zincblende cadmium(II) telluride (F-43m) by B3LYP => cell volume (8 atoms) 298.3 Å³, volume per atom 37.29 Å³
Ba2Zn3Ag (R-3m) by rev-vdW-DF2 => unit cell volume (hexagonal axes, Z = 3) 467.3 Å³, volume per atom 25.96 Å³